Computed values

* Rh$_{3}$Ga$_{2}$Al (space group No. 123): r2SCAN absorptive part of the interband relative permittivity at 0.5 eV 18, absorptive part of the interband relative permittivity at 0.75 eV 21, absorptive part of the interband relative permittivity at 1 eV 21, absorptive part of the interband relative permittivity at 1.25 eV 19, absorptive part of the interband relative permittivity at 1.5 eV 17, absorptive part of the interband relative permittivity at 2 eV 13
* Ca$_{2}$MgPt$_{2}$In$_{3}$ (space group No. 8): r2SCAN absorptive part of the interband relative permittivity at 3 eV 13, absorptive part of the interband relative permittivity at 5 eV 3.7
* Sr$_{2}$YPd$_{4}$Ga$_{3}$ (space group No. 115): r2SCAN absorptive part of the interband relative permittivity at 0.5 eV 79, absorptive part of the interband relative permittivity at 0.75 eV 44, absorptive part of the interband relative permittivity at 1 eV 27, absorptive part of the interband relative permittivity at 1.25 eV 25, absorptive part of the interband relative permittivity at 1.5 eV 22, absorptive part of the interband relative permittivity at 2 eV 11
* Sc$_{2}$CrCo$_{3}$ (space group No. 194): r2SCAN absorptive part of the interband relative permittivity at 0.5 eV 76, absorptive part of the interband relative permittivity at 0.75 eV 48, absorptive part of the interband relative permittivity at 1 eV 44, absorptive part of the interband relative permittivity at 1.25 eV 37, absorptive part of the interband relative permittivity at 1.5 eV 30, absorptive part of the interband relative permittivity at 2 eV 25